First-principles data

## monoclinic AgSCN, conduction electrons
HSE06+SOC results
(PF/τ)_max (300 K): 5.6 ×10¹⁰ W/(m K² s)
(PF/τ)_max (600 K): 17 ×10¹⁰ W/(m K² s)
(PF/τ)_max (900 K): 32 ×10¹⁰ W/(m K² s)

## Y6Ca2BaO12 (#174), conduction electrons
HSE06+SOC results
(PF/τ)_max (300 K): 11 ×10¹⁰ W/(m K² s)
(PF/τ)_max (600 K): 19 ×10¹⁰ W/(m K² s)
(PF/τ)_max (900 K): 25 ×10¹⁰ W/(m K² s)

## Sn2Te5 (C2/m), electrons
HSE06+SOC results
(PF/τ)_max (300 K): 15 ×10¹⁰ W/(m K² s)
(PF/τ)_max (600 K): 35 ×10¹⁰ W/(m K² s)
(PF/τ)_max (900 K): 51 ×10¹⁰ W/(m K² s)

## InSbSe2 (R-3m), holes
r2SCAN+SOC results
remark: The undoped crystal's own electrons and holes change the coefficient by 10 μV/K or more up to 10²⁰ per cm³ at 300 K, up to 10²⁰ at 600 K and up to 10²⁰ at 900 K, and the second set's often at heavier doping and lower temperature too. Those values hang on the overlap, and on giving electrons and holes the same relaxation time. r2SCAN can close a real gap. HSE06 gives these bands no gap
peak τ-scaled power factor σS²/τ at 600 K under the constraint abs(S) ≥ 100 μV K⁻¹: 90 ×10¹⁰ W/(m K² s)